Computed values

formula & symmetry & method & result \\
\hline
HfNiPtZn & I4̄m2 & DFT-r2SCAN & quadrupole coupling size (Ni) 18.1 MHz; highest NQR line (Ni) 9.04 MHz; field gradient Vzz (Zn) 0.39 ×10²¹ V/m²; field gradient's asymmetry (Zn) 0.00; quadrupole coupling size (Zn) 1.16 MHz; highest NQR line (Zn) 0.349 MHz \\
V₄AuGaC₂ & P6̄m2 & DFT-r2SCAN & unscreened plasma energy of free electrons 3.29 eV; least unscreened plasma energy over polarisations 2.16 eV; lowest plasmon 13.06 eV; sunlight absorbed by an opaque piece 42 %; daylight through a 10 nm film 20 %; width of hyperbolic range 0.00 eV \\
Ba₂NpTaO₆ & C2/m & r2SCAN+U & quadrupole coupling size (Ta) 175 MHz; highest NQR line (Ta) 36.0 MHz \\
Ir₂ZrAl & I4/mmm & DFT-r2SCAN & interband ε2 (0.5 eV) 0.68; interband ε2 (0.75 eV) 4.1; interband ε2 (1 eV) 6.7; interband ε2 (1.25 eV) 8.8; interband ε2 (1.5 eV) 10; interband ε2 (2 eV) 15 \\